Calculated properties

DFT (r2SCAN) gives Pt7SnP2 [I4/mmm, tetragonal] an average volume of platinum atoms by Bader partitioning of 17.4 Å^3, an average volume of tin atoms by Bader partitioning of 13.9 Å^3 and an average volume of phosphorus atoms by Bader partitioning of 11.2 Å^3.

r2SCAN+rVV10 predicts that AuScTe3 [P21/m] has an E_f of -0.7 eV atom⁻¹.

r2SCAN+rVV10 gives SrIn2As2 [P63/mmc, hexagonal] a calculated band gap of 0.1 eV.

DFT (r2SCAN) gives Pb2Zn2STe2Se [Pm, monoclinic] a V/N of 29 Å^3/atom.